compound & space group & case & functional & remark & result \\
\hline
RhPt2Sn4 & R-3m, rhombohedral & - & DFT (r2SCAN) & metallic, and in good metals electrons carry most of the heat & bulk over shear modulus 2.90; longitudinal sound speed 4.10 km/s; transverse sound speed 1.99 km/s; mean sound speed 2.24 km/s; Debye temperature 242 K; minimum lattice thermal conductivity 0.59 W/(m K) \\
SrYGa2 & P4/mmm, tetragonal & - & DFT (r2SCAN) & - & theoretical band gap 0.00 eV \\
Sr2MnPd3As4 & P-4m2, tetragonal & - & DFT (r2SCAN) & - & mean Bader charge (Sr) 1.43 e; mean Bader charge (Mn) 0.80 e; mean Bader charge (Pd) -0.45 e; mean Bader charge (As) -0.57 e \\
antiperovskite Pr3InN & Pm-3m, cubic & - & r2SCAN+rVV10 & - & colour CIELAB (L*) 80; colour CIELAB (a*) 1; colour CIELAB (b*) 6; colour CIELAB (C*) 6 \\
BaSn3As3 & R-3, rhombohedral & - & r2SCAN+rVV10 & - & nearest neighbours (Sn–As) 2.71 Å; nearest neighbours (Ba–As) 3.26 Å \\
Ba2PtZn3Sn4 & P-4m2 & - & DFT (r2SCAN) & - & mean Bader basin volume (Ba) 27.2 Å³; mean Bader basin volume (Pt) 27.4 Å³; mean Bader basin volume (Zn) 19.5 Å³; mean Bader basin volume (Sn) 28.2 Å³ \\
InGa3Al6As6Sb4 & C2 & - & DFT (PBEsol) & - & energy of formation -0.23 eV per atom \\
Mn3(SeO3)3·H2O & P-1, triclinic & - & r2SCAN+U shifted to the HSE06 gap & - & refractive index at 589 nm (at 22° from a) 1.76; refractive index at 589 nm (at 34° from c) 1.80; refractive index at 589 nm (at 26° from b) 1.86 \\
NaAc2TaS6 & R-3, rhombohedral & - & r2SCAN+rVV10 & - & field gradient Vzz (Na) 0.53 ×10²¹ V/m²; field gradient's asymmetry (Na) 0.00; quadrupole coupling size (Na) 1.34 MHz; highest NQR line (Na) 0.670 MHz; field gradient Vzz (Ac) 20.2 ×10²¹ V/m²; field gradient's asymmetry (Ac) 0.00 \\
Cr4Ru & I4/m & - & DFT (r2SCAN) & - & energy of formation 0.08 eV per atom \\
vanadium nitride/cadmium telluride (001) stack & - & - & r2SCAN with HSE06 band edges & this method failed a lab check: a barrier's change between two contacts on one III–V crystal; this method failed a lab check: a barrier's change between two nitrides or other such compounds on Si or Ge & electron barrier 0.618 eV; hole barrier 0.625 eV \\
titanium monosulfide & P-6m2, hexagonal & (11-22) surface & r2SCAN+rVV10 & - & work function 3.13 eV \\
Ba3GdFe2O9 & P3m1, trigonal & - & hybrid DFT (HSE06) & - & theoretical least direct gap 0.93 eV \\
UP2S6 & P42/m & at 300 K & r2SCAN+rVV10 & - & lattice thermal conductivity (a) 1.9 W/(m K); lattice thermal conductivity (b) 1.9 W/(m K); lattice thermal conductivity (c) 2.8 W/(m K) \\
Ba6IrO2 & C2/m, monoclinic & - & r2SCAN+rVV10 & - & field gradient's asymmetry (O) 0.20 \\
MgGa2SiAs4 & I-42m, tetragonal & silicon vacancy (V_Si) & hybrid DFT (HSE06) & - & transition level above valence band (+2/0) 0.69 eV; transition level below conduction band (+2/0) 0.86 eV; transition level above valence band (0/-1) 1.24 eV; transition level below conduction band (0/-1) 0.32 eV; transition level above valence band (-1/-2) 1.33 eV; transition level below conduction band (-1/-2) 0.22 eV \\